Simulation summary

CsNiS₂ (R3̄m) / r2SCAN+rVV10 (remark: another spin order may be lower) / magnetic moment: 1.0 μB/formula unit
Ba₇Ir₆O₁₉ (C2/m) / r2SCAN / total magnetic moment: 0.00 μB per formula unit
MgLu₂CoO₆ (R3̄) / PBEsol (remark: another spin order may be lower) / magnetic moment per formula unit: 1.0 μB
Pd₅AuSn₂ (P4/mmm) / PBEsol / magnetic moment: 0.00 μB/formula unit